Simulation summary

a (01-12)-oriented CdSn2As2 surface (space group R-3m, No. 166) (Sn-terminated, with As beneath) was studied in r2SCAN+rVV10, where its E_surf equals 0.62 J/m^2.
a (100)-oriented Zn2Sn2AsP3 surface (space group C2, No. 5) was studied in r²SCAN, where its E_surf equals 0.81 J/m^2.
a (10-12)-oriented Ti2CSb surface (space group P63/mmc, No. 194) was studied in r²SCAN, where its E_surf equals 1.38 J/m^2.
The (01-12) surface of MgSn(BO3)2 (space group R-3) (ending in half a plane of O over half a plane of B2O2, half a plane of O and MgSn) was studied in r²SCAN, where its E_surf equals 1.11 J/m^2.
The (100) surface of BaAuIn2Ge (space group I4mm) (7.0 Å film) was studied in LDA, where its E_surf equals 0.80 J/m^2.
Within RPBE, a (105)-oriented TlSn2Se3 surface (space group Immm, No. 71) (remark: perhaps lowered by a distortion) is found to have an E_surf of 0.02 J/m^2.
a (110)-oriented Mg4Rh7P6 surface (space group Im-3m, No. 229) was studied in r²SCAN, where its E_surf equals 1.60 J/m^2.
Within r²SCAN, the (103) surface of BaAu2Cd5 (space group Immm) is found to have an E_surf of 0.55 J/m^2.
Within r2SCAN+SOC, the (010) surface of IrPdSi2 (space group Pmc21) (6.1 Å film) is found to have an E_surf of 1.99 J/m^2.
a (100)-oriented RaCaCrF7 surface (space group P21/c, No. 14) (spin-restricted) was studied in r2SCAN+U, where its E_surf equals 0.52 J/m^2.
Within r²SCAN, a (011)-oriented TiRh2Sn2 surface (space group Pmmn, No. 59) is found to have an E_surf of 1.19 J/m^2.
Within r²SCAN, a (110)-oriented Ca2Ir3Al9 surface (space group Cmcm, No. 63) (Al-terminated, with CaIr2Al5 beneath) is found to have an E_surf of 1.59 J/m^2.
Within r²SCAN, a (0001)-oriented SrCa2Ag2Al7 surface (space group R-3m, No. 166) (terminated by half a layer of Al, with Ca beneath) is found to have an E_surf of 1.01 J/m^2.
Within PBEsol, a (0001)-oriented Fe3Co4Ge2 surface (space group P-3m1, No. 164) (14.8 Å thick film) is found to have an E_surf of 2.54 J/m^2.
Within r2SCAN+rVV10, a (110)-oriented Ni3InAl2 surface (space group P4/mmm, No. 123) (6.2 Å thick film) (remark: doubtful: it includes the strain energy of another functional's geometry) is found to have an E_surf of 1.71 J/m^2.
a (001)-oriented BaPdAs2 surface (space group Cmcm, No. 63) (BaPdAs2-terminated, with BaPdAs2 beneath) was studied in r²SCAN, where its E_surf equals 0.63 J/m^2.
Within r²SCAN, a (011)-oriented Ba7Sr6Hg(O2)14 surface (space group P-1, No. 2) (remark: may be polar) is found to have an E_surf of 0.56 J/m^2.
Within r2SCAN+rVV10, a (100)-oriented ordered InAs0.125P0.875 surface (space group F-43m, No. 216) is found to have an E_surf of 1.00 J/m^2.
Within r²SCAN, a (331)-oriented Ru2AlSi surface (space group Fm-3m, No. 225) is found to have an E_surf of 2.52 J/m^2.
The (103) surface of NdPt2AlSi (space group P4/nmm) was studied in r²SCAN, where its E_surf equals 1.40 J/m^2.
The (110) surface of AlSb2Te (space group P4/mmm) was studied in r2SCAN+rVV10, where its E_surf equals 0.42 J/m^2.
a (10-10)-oriented Li2Co3NbO8 surface (space group P63mc, No. 186) (spin-restricted) was studied in r2SCAN+U, where its E_surf equals 1.14 J/m^2.
Within HSE06, a (001)-oriented MgScNi surface (space group Cmcm, No. 63) (3.8 Å thick film) (remark: doubtful: it includes the strain energy of another functional's geometry) is found to have an E_surf of 1.28 J/m^2.
Within r2SCAN+rVV10, a (100)-oriented CrRu2 surface (space group C2/m, No. 12) (4.6 Å thick film) is found to have an E_surf of 3.30 J/m^2.